AgCuCdSnSe3S [P1] was studied in DFT (r2SCAN), where its mean S–neighbor distance (4 nearest neighbors) equals 2.453 Å.